First-principles data

r2SCAN+rVV10 run on CuC4ONH7Cl (C2/m) finished: mean Bader atomic volume of nitrogen = 8.5 Å^3, mean Bader atomic volume of hydrogen = 6.1 Å^3, mean Bader atomic volume of copper = 13.2 Å^3, mean Bader atomic volume of carbon = 9.0 Å^3, mean Bader atomic volume of oxygen = 19.8 Å^3, mean Bader atomic volume of chlorine = 30.6 Å^3
r2SCAN+rVV10 run on PtSeS (C2/m, #12) finished: mean Bader atomic volume of platinum = 16.7 Å^3, mean Bader atomic volume of selenium = 24.6 Å^3, mean Bader atomic volume of sulfur = 22.8 Å^3
DFT (r2SCAN) run on YFeCuSi2 (I-4m2, #119) finished: mean Bader atomic volume of yttrium = 14.8 Å^3, mean Bader atomic volume of iron = 13.9 Å^3, mean Bader atomic volume of copper = 14.0 Å^3, mean Bader atomic volume of silicon = 17.6 Å^3
DFT (r2SCAN) run on K2Mg2Ge2O7 (P-31m) finished: mean Bader atomic volume of potassium = 16.4 Å^3, mean Bader atomic volume of magnesium = 4.7 Å^3, mean Bader atomic volume of germanium = 7.7 Å^3, mean Bader atomic volume of oxygen = 14.4 Å^3
DFT (r2SCAN) run on WBe22 (Fd-3m, #227) finished: mean Bader atomic volume of tungsten = 57.4 Å^3, mean Bader atomic volume of beryllium = 3.8 Å^3
DFT (r2SCAN) run on Na2MgGeS4 (I-4) finished: mean Bader atomic volume of sodium = 10.5 Å^3, mean Bader atomic volume of magnesium = 6.4 Å^3, mean Bader atomic volume of germanium = 12.8 Å^3, mean Bader atomic volume of sulfur = 37.5 Å^3
r2SCAN+U run on Sr3Fe2GeO9 (P-3m1, #164) finished: mean Bader atomic volume of strontium = 14.9 Å^3, mean Bader atomic volume of iron = 6.7 Å^3, mean Bader atomic volume of germanium = 5.9 Å^3, mean Bader atomic volume of oxygen = 11.8 Å^3
DFT (r2SCAN) run on AuScS2 (P2/c) finished: mean Bader atomic volume of gold = 26.2 Å^3, mean Bader atomic volume of scandium = 10.1 Å^3, mean Bader atomic volume of sulfur = 25.2 Å^3
DFT (r2SCAN) run on Sr2YAlS5 (Cmc21, #36) finished: mean Bader atomic volume of strontium = 18.8 Å^3, mean Bader atomic volume of yttrium = 14.3 Å^3, mean Bader atomic volume of aluminum = 5.3 Å^3, mean Bader atomic volume of sulfur = 31.8 Å^3
DFT (r2SCAN) run on NiZn4 (I4/m, #87) finished: mean Bader atomic volume of nickel = 13.2 Å^3, mean Bader atomic volume of zinc = 12.8 Å^3
DFT (r2SCAN) run on CaHfPt2 (P4/mmm, #123) finished: mean Bader atomic volume of calcium = 13.5 Å^3, mean Bader atomic volume of hafnium = 12.4 Å^3, mean Bader atomic volume of platinum = 27.1 Å^3
r2SCAN+rVV10 run on Ba2Pt (P-3m1) finished: mean Bader atomic volume of barium = 45.5 Å^3, mean Bader atomic volume of platinum = 42.9 Å^3
DFT (r2SCAN) run on Sr6Pd3Zn (P21/m, #11) finished: mean Bader atomic volume of strontium = 27.7 Å^3, mean Bader atomic volume of palladium = 45.7 Å^3, mean Bader atomic volume of zinc = 44.3 Å^3
DFT (r2SCAN) run on Ta5Si (Cmmm, #65) finished: mean Bader atomic volume of tantalum = 17.0 Å^3, mean Bader atomic volume of silicon = 18.1 Å^3
r2SCAN+rVV10 run on CH3KN2O (Pbca, #61) finished: mean Bader atomic volume of potassium = 20.0 Å^3, mean Bader atomic volume of carbon = 4.3 Å^3, mean Bader atomic volume of oxygen = 15.2 Å^3, mean Bader atomic volume of nitrogen = 17.4 Å^3, mean Bader atomic volume of hydrogen = 3.0 Å^3
DFT (r2SCAN) run on Y4Pd12Si (Im-3m, #229) finished: mean Bader atomic volume of yttrium = 13.7 Å^3, mean Bader atomic volume of palladium = 19.0 Å^3, mean Bader atomic volume of silicon = 9.2 Å^3
DFT (r2SCAN) run on Ta2NbMo (Fm-3m, #225) finished: mean Bader atomic volume of tantalum = 17.0 Å^3, mean Bader atomic volume of niobium = 16.3 Å^3, mean Bader atomic volume of molybdenum = 18.8 Å^3
r2SCAN+rVV10 run on BaSrPd (C2/m) finished: mean Bader atomic volume of barium = 41.2 Å^3, mean Bader atomic volume of strontium = 39.8 Å^3, mean Bader atomic volume of palladium = 44.6 Å^3
DFT (r2SCAN) run on yttrium fluoride carbonate (Y(CO3)F) (P-62m, #189) finished: mean Bader atomic volume of yttrium = 12.0 Å^3, mean Bader atomic volume of carbon = 2.8 Å^3, mean Bader atomic volume of oxygen = 12.8 Å^3, mean Bader atomic volume of fluorine = 11.7 Å^3
DFT (r2SCAN) run on TiRhAu2 (P4/nmm, #129) finished: mean Bader atomic volume of titanium = 9.7 Å^3, mean Bader atomic volume of rhodium = 16.3 Å^3, mean Bader atomic volume of gold = 18.9 Å^3
DFT (r2SCAN) run on TbTi2Ga4 (I4/mmm, #139) finished: mean Bader atomic volume of terbium = 17.4 Å^3, mean Bader atomic volume of titanium = 12.5 Å^3, mean Bader atomic volume of gallium = 20.4 Å^3
DFT (r2SCAN) run on LaNi2Ge2 (I4/mmm) finished: mean Bader atomic volume of lanthanum = 20.9 Å^3, mean Bader atomic volume of nickel = 14.2 Å^3, mean Bader atomic volume of germanium = 18.7 Å^3
DFT (r2SCAN) run on Y4Ir3Ge (Pmm2, #25) finished: mean Bader atomic volume of yttrium = 15.5 Å^3, mean Bader atomic volume of iridium = 29.2 Å^3, mean Bader atomic volume of germanium = 25.3 Å^3
DFT (r2SCAN) run on MgTi2MnIr2Ga2 (P-4m2, #115) finished: mean Bader atomic volume of magnesium = 5.2 Å^3, mean Bader atomic volume of titanium = 10.2 Å^3, mean Bader atomic volume of manganese = 12.1 Å^3, mean Bader atomic volume of iridium = 25.2 Å^3, mean Bader atomic volume of gallium = 14.8 Å^3
DFT (r2SCAN) run on CoPt5 (C2/m) finished: mean Bader atomic volume of cobalt = 10.0 Å^3, mean Bader atomic volume of platinum = 15.7 Å^3
DFT (r2SCAN) run on CrFe3 (Cmmm, #65) finished: mean Bader atomic volume of chromium = 11.2 Å^3, mean Bader atomic volume of iron = 11.6 Å^3
r2SCAN+rVV10 run on TlYCl4 (C2/c, #15) finished: mean Bader atomic volume of thallium = 31.7 Å^3, mean Bader atomic volume of yttrium = 14.3 Å^3, mean Bader atomic volume of chlorine = 32.5 Å^3
r2SCAN+rVV10 run on CaIn2As (Amm2, #38) finished: mean Bader atomic volume of calcium = 14.7 Å^3, mean Bader atomic volume of indium = 27.8 Å^3, mean Bader atomic volume of arsenic = 32.5 Å^3
r2SCAN+U run on Ca2MnVO7 (Cm, #8) finished: mean Bader atomic volume of calcium = 12.5 Å^3, mean Bader atomic volume of manganese = 7.6 Å^3, mean Bader atomic volume of vanadium = 7.5 Å^3, mean Bader atomic volume of oxygen = 17.1 Å^3
r2SCAN+rVV10 run on PbBiS2F (P4/nmm) finished: mean Bader atomic volume of lead = 21.0 Å^3, mean Bader atomic volume of bismuth = 23.0 Å^3, mean Bader atomic volume of sulfur = 27.8 Å^3, mean Bader atomic volume of fluorine = 12.7 Å^3
DFT (r2SCAN) run on Ba2VS3F2 (Pnma, #62) finished: mean Bader atomic volume of barium = 24.5 Å^3, mean Bader atomic volume of vanadium = 10.8 Å^3, mean Bader atomic volume of sulfur = 31.7 Å^3, mean Bader atomic volume of fluorine = 14.7 Å^3
r2SCAN+rVV10 run on Bi2CrSe4 (C2/m, #12) finished: mean Bader atomic volume of bismuth = 24.4 Å^3, mean Bader atomic volume of chromium = 12.4 Å^3, mean Bader atomic volume of selenium = 29.9 Å^3